[r2SCAN+rVV10] Pbcn V2C(110) on Fm-3m Rb2PtCl6(110): minimum distance across the interface d_min = 2.41 Å, interface dipole Δ = -1.56 eV
[r2SCAN+rVV10] ThCaK2Se4 in P2/m, monoclinic: rms vibrational amplitude of K in the a direction at 298 K = 0.136 Å, root mean square displacement (RMSD) of K along the crystallographic b axis at 298 K = 0.133 Å, square root of the c-axis mean-square displacement (MSD) of K at 298 K = 0.121 Å, rms vibrational amplitude of Ca in the a direction at 298 K = 0.095 Å, root mean square displacement (RMSD) of Ca along the crystallographic b axis at 298 K = 0.103 Å, square root of the c-axis mean-square displacement (MSD) of Ca at 298 K = 0.113 Å
[r2SCAN with HSE06 band edges] arsenic(V) oxide in P41212, tetragonal, Si replacing As, on the 4a site, fractional coordinates 0.72, 0.72, 0 (remark: further charges may be stable): (0/−1) defect level above the top of the valence band = 1.28 eV, (0/−1) defect level below the bottom of the conduction band = 2.41 eV
[LDA] strontium hexaboride in Pm-3m, cubic: polycrystalline shear modulus in the Voigt-Reuss-Hill approximation = 117.7 GPa, Young's modulus (Voigt–Reuss–Hill average) = 283.7 GPa, elastic stiffness c11 = 447.3 GPa, elastic stiffness c12 = 17.24 GPa, elastic stiffness c44 = 76.70 GPa, VRH Poisson's ratio = 0.206
[r2SCAN] Sn4Rh5Ba2 in Fmmm, orthorhombic: average volume of barium atoms by Bader partitioning = 26.4 Å^3, average volume of rhodium atoms by Bader partitioning = 22.7 Å^3, average volume of tin atoms by Bader partitioning = 21.6 Å^3
[r2SCAN] La2AgAl in Pmm2: L* = 83, a* value = -3, CIELAB b* = 5, CIELAB chroma C* = 6
[r2SCAN] Pd3Co2AgIn2 in R3m: magnetization M = 0.51 μB/atom
[PBEsol] Y2SbSe in P4/mmm, tetragonal: lowest Γ-point phonon frequency excluding acoustic modes (imaginary reported as negative) = 65.69 cm-1
[r2SCAN shifted to the HSE06 gap] Yb2ZnS2O14Te2 in P-1, triclinic: RI at 589 nm (24° from the c axis) = 1.67, refractive index n at 42° from [100] (λ = 589 nm) = 1.74, refractive index n at 48° from [100] (λ = 589 nm) = 1.74
[r2SCAN] PuSrN2 in P63/mmc, hexagonal: μ_Pu = 3.77 μB, μ_N = -0.20 μB
[r2SCAN+rVV10] Th4GeAsS2 in P2/m, monoclinic: Vzz(Ge) = 0.43 ×10²¹ V/m², EFG asymmetry parameter η at the Ge site = 0.50, magnitude of CQ(Ge) = 2.05 MHz, highest NQR transition frequency for Ge = 0.334 MHz, Vzz(As) = -0.84 ×10²¹ V/m², EFG asymmetry parameter η at the As site = 0.75
[r2SCAN+rVV10] amorphous SiON (41.6 at.% Si, 8.8 at.% O and 49.6 at.% N) (remark: a learned potential made the glass): harmonic specific heat at 100 K = 0.160 J/g·K, harmonic specific heat at 150 K = 0.310 J/g·K, harmonic specific heat at 200 K = 0.452 J/g·K, harmonic specific heat at 250 K = 0.578 J/g·K, harmonic specific heat at room temperature = 0.686 J/g·K, harmonic specific heat at 400 K = 0.848 J/g·K
[r2SCAN+rVV10] tetragonal Nb5Si3(100) on tetragonal Ba4As2O(001) (remark: this method failed a lab check: work of separation): work of separation = 1.62 J/m^2
[r2SCAN] Al12Ni6Ba in R-3m, rhombohedral: Vzz(Ba) = 6.09 ×10²¹ V/m², EFG asymmetry parameter η at the Ba site = 0.00, magnitude of CQ(Ba) = 34.7 MHz, highest NQR transition frequency for Ba = 17.4 MHz, Vzz(Ni) = -0.80 ×10²¹ V/m², EFG asymmetry parameter η at the Ni site = 0.64
[r2SCAN with HSE06 band edges] Sr2BN2F in Pnma, B on N's site, site 4c at 0.32 0.25 0.73: E_ZPL (electron capture, initial charge +1) = 3.10 eV, Franck–Condon shift for electron capture at charge +1 = 2.96 eV, average phonon energy ⟨ħω⟩ for electron trapping at a defect of charge +1 = 22 meV, lower bound on the electron–phonon coupling strength (Huang–Rhys S) for electron capture at defect charge +1 = 133.1, classical electron capture barrier ΔEb (initial charge +1) = 0.00 eV
[r2SCAN] Cu2BaF8 in C2, monoclinic: Fröhlich electron-phonon coupling parameter for holes = 12.2, averaged LO-phonon energy ELO = 26 meV